Calculations on Ca2C3 in Fdd2 with DFT (r2SCAN) yield a magnetic moment of 0.00 μB per formula unit.

Calculations on MnRh4Ga5 in P4/mmm, no. 123 with DFT (r2SCAN) yield a magnetic moment of 2.79 μB per formula unit.